Calculated properties

elpasolite Cs₂KAlF₆ (Fm-3m, No. 225) | DFT-r2SCAN | E_hull: 0.0 meV atom⁻¹ | E_coh: 4.57 eV per atom | ρ_calc: 4.25 g/cm^3
CdBeO₂ (Pna2₁, No. 33) | DFT-r2SCAN | E_hull: 90 meV atom⁻¹ | E_coh: 4.67 eV per atom | ρ_calc: 6.07 g/cm^3